Computed values

hybrid DFT (HSE06) predicts that Pb3SeSTe (No. 15) has a unit cell volume (24 atoms) of 724.2 Å³.
rVV10 gives Nb2WZrN4 (No. 156) a unit cell volume of 90.52 Å³, a number of atoms in the cell of 8 and a volume per atom of 11.31 Å³.
PET-OMat-S (machine-learned potential) predicts that AuGeP (No. 160) has a unit cell volume (hexagonal axes) of 169.9 Å³ and a number of formula units Z of 3.
DFT (PBE) gives GaMnY (No. 189) a unit cell volume of 180.8 Å³, a number of formula units Z of 3 and a volume per atom of 20.09 Å³.
r²SCAN+D3(BJ) predicts that SnZrHfS2Te3Se (No. 8) has a unit cell volume of 514.4 Å³, a number of atoms in the cell of 18 and a volume per atom of 28.58 Å³.
DFT (PBE) predicts that Sc3YO6 (No. 146) has a unit cell volume (hexagonal axes) of 374.4 Å³ and a number of atoms in the cell of 30.
EAM (force field) gives L10 FeNi a unit cell volume of 20.64 Å³ and a number of formula units Z of 1.
DFT (PBEsol) predicts that Si2SnGe (No. 115) has a unit cell volume (4 atoms) of 96.03 Å³.
DFT (PBEsol) predicts that Si4Ge3C (No. 215) has a unit cell volume (8 atoms) of 143.4 Å³.
DFT (r2SCAN) gives Li3AgCl4 (Cmmm) a unit cell volume (Z = 2) of 292.6 Å³.
r²SCANh predicts that PbBi3Ge5O18As (No. 1) has a unit cell volume of 849.0 Å³, a number of atoms in the cell of 56 and a volume per atom of 15.16 Å³.
DFT (r2SCAN) predicts that Ga6SbBi5 (Pmm2) has a unit cell volume (Z = 1) of 377.9 Å³.